DFT results

When Ba4 I3 S1 [#13] is calculated with r2SCAN+rVV10, the shear modulus of elasticity is 14 GPa and the E is 37 GPa.
We ran r²SCAN on Al2 Pt1 Y1 Zn1 [#107] and found that its principal EFG component Vzz at the Y site is 5.81 ×10²¹ V/m², its electric field gradient asymmetry η at the yttrium nucleus is 0.00, its principal EFG component Vzz at the Zn site is -2.10 ×10²¹ V/m², its electric field gradient asymmetry η at the zinc nucleus is 0.00, its Zn quadrupolar coupling constant CQ (absolute value) is 6.20 MHz and its highest-frequency Zn NQR line is 1.86 MHz.
We ran r2SCAN with HSE06 band edges on 3C-SiC (001) covered by ZrRu (remark: this method failed its lab check) and found that its Ec − EF at the interface is 0.39 eV and its EF − Ev at the interface is 1.83 eV.
When Er on Hg's site in HgCd2S3 [Cc] is calculated with r2SCAN+rVV10 with HSE06 band edges (remark: 4f levels left out), the (1+/0) thermodynamic transition level above the valence band edge is 1.51 eV and the (1+/0) thermodynamic transition level below the conduction band edge is 0.01 eV.
When S on Sb's site in Ca2Sb2S5 [P21/c] (site 4e at 0.38 0.66 0.95, in the growth that favours it most) is calculated with r2SCAN+rVV10 with HSE06 band edges, the defect formation energy with EF halfway between the VBM and CBM is 1.13 eV.
When Ba2 In2 Rh1 [#12] is calculated with r²SCAN, the Fermi-level DOS projected onto Ba 5d orbitals (per eV per Ba atom) is 0.48, the Fermi-level DOS projected onto Rh 4d orbitals (per eV per Rh atom) is 0.50, the Fermi-level DOS projected onto In 5s orbitals (per eV per In atom) is 0.047 and the Fermi-level DOS projected onto In 5p orbitals (per eV per In atom) is 0.68.
We ran PET-MAD-S 1.6 (machine-learned potential) on As1 In8 P3 Sb2 [#6] and found that its lowest optical phonon frequency at Γ (imaginary shown as negative) is 33.31 cm⁻¹.
We ran r2SCAN+rVV10 on orthorhombic TiSi (110) grown on monoclinic HfSe₃ (101̄), coincidence cell 2 (remark: this method failed a lab check: work of separation) and found that its work of separation is 1.49 J/m^2.
When Ba6 S5 Se1 [#12] is calculated with r2SCAN+rVV10, the principal EFG component Vzz at the Se site is -0.075 ×10²¹ V/m² and the electric field gradient asymmetry η at the selenium nucleus is 0.46.
When As1 Fr2 K1 [#194] is calculated with HSE, the calculated direct gap Eg^dir is 0.52 eV, the bandgap calculated with spin–orbit coupling (SOC) is 0.31 eV and the calculated minimum direct band gap with spin-orbit coupling is 0.40 eV.
We ran r²SCAN on DyTiSi [P4/nmm] and found that its density of states at the Fermi level is 0.41 per eV per atom.
When In1 N1 [#187] is calculated with r²SCAN, the lowest optical phonon frequency at Γ (imaginary shown as negative) is 196.3 cm⁻¹.
When As3 Ga2 N3 Sb4 [#25] (on the lattice of Ga2Al4N3As3) is calculated with revTPSS, the density of states within about 0.4 eV of the Fermi energy is 0.339 states/eV per atom.
We ran r²SCAN on Ge1 La4 O1 Sn1 [#63] and found that its mean atomic volume is 28.7 Å³/atom.
We ran optPBE-vdW on Ag7 Ba2 Mg1 [#115] and found that its density of states within about 0.4 eV of the Fermi energy is 0.392 states/eV per atom.
We ran r²SCAN on Ge4 P4 Rh1 [#1] and found that its Bader volume averaged over Rh sites is 17.6 Å³, its Bader volume averaged over Ge sites is 16.7 Å³ and its Bader volume averaged over P sites is 20.7 Å³.
When W3S2Se2Te2 [P3m1] (P3m1 order with 8% unlike pairs) is calculated with GW (G0W0 from r2SCAN), the calculated bandgap energy is 0.98 eV.
When Zr2TaS5Te [Cm] (+1% biaxial strain in the (001) plane) is calculated with r2SCAN+D3(BJ), the a is 18.95 Å, the unit-cell parameter b is 3.624 Å, the c-axis length is 6.181 Å, the crystallographic density Dx is 5.096 g/cm3, the nearest-neighbor distance averaged over all atoms is 2.546 Å and the shortest Te nearest-neighbour distance is 2.886 Å.
We ran HSE on ordered Mg₀.₇₅Zn₀.₂₅O [#123] and found that its mean atomic volume is 9.4 Å³/atom.
We ran r2SCAN+rVV10 with HSE06 band edges on P4/mmm TiAlN2(001) [rock salt (100)] on F-43m AlSb(100) (remark: this method failed a lab check: a barrier's change between two metals on one substrate) and found that its Ec − EF at the interface is 0.62 eV and its EF − Ev at the interface is 0.93 eV.
When Na2CdFeCl6 [P1] is calculated with r2SCAN+U, the magnetization M is 0.00 μB per atom.
We ran HSE on O 1s core electrons in Ba1 Co1 O1 S1 [#63] and found that its binding energy with respect to the top of the valence band is 527.26 eV.
When Bi3TiTaO9 [P21] is calculated with r²SCAN, the elastic modulus c11 is 191 GPa, the elastic modulus c12 is 16.9 GPa, the elastic modulus c13 is 61.6 GPa, the elastic modulus c22 is 156 GPa, the elastic modulus c23 is 40.0 GPa and the elastic modulus c33 is 123 GPa.
We ran r²SCAN on As1 La1 Ni1 [#109] and found that its Bader volume averaged over La sites is 21.5 Å³, its Bader volume averaged over Ni sites is 16.6 Å³ and its Bader volume averaged over As sites is 23.4 Å³.